DFT results

| compound | symmetry | system | theory | remark | result | measured |
|---|---|---|---|---|---|---|
| Ni6La8CO15 | C2/m | - | PBEsol | - | mean density of states in a window of roughly ±0.4 eV centred on E_F 0.360 states/eV per atom; electron spin polarization in an energy window around E_F -11.54 %; largest atomic spin magnetic moment 0.476 μB | - |
| Sn4PdNi3La2 | P-4m2 | - | r2SCAN | - | formation enthalpy -0.64 eV atom⁻¹ | - |
| Cr5AgS8 | P2_1/m | - | r2SCAN | the magnetic order is undecided | largest site-resolved magnetic moment 2.68 μB; saturation magnetization 0.00 T; energy of the lowest non-ferromagnetic order relative to the ferromagnetic state -19 meV per magnetic atom | - |
| Nb18P3O50 | P1 | - | r2SCAN | - | magnetic moment per atom 0.01 Bohr magnetons per atom | - |
| Fe5MnV6 | Immm | - | r2SCAN | - | G 97.3 GPa; Young's modulus E 226 GPa; Poisson's ratio 0.16; mass per unit volume 6.87 g/cm³; modulus of hydrostatic compression 112 GPa; universal elastic anisotropy index 0.00 | - |
| KVS2O8 | R-3 | T = 600 K | r²SCAN+U | - | cubic anharmonicity of the forces at classical thermal amplitudes as a percentage of the harmonic term 19; percent of heat-carrying phonon scattering due to four-phonon processes 29; percentage of κ_lat carried by phonon coherences 35 | - |
| zincblende SiC | - | - | r²SCANh | - | C33 422 GPa; C44 266 GPa; C66 266 GPa | C44 = 256 GPa (β, single crystal, 298 K) |
| AlZn2PdY4 | R-3m | - | r2SCAN | - | phonon-induced electrical resistivity parallel to the basal plane at room temperature 41.19 micro-ohm cm; c-axis resistivity due to electron-phonon scattering at room temperature 45.72 micro-ohm cm; electron-phonon coupling constant λ 0.395; 300 K electron mean free path 4.779 nm | - |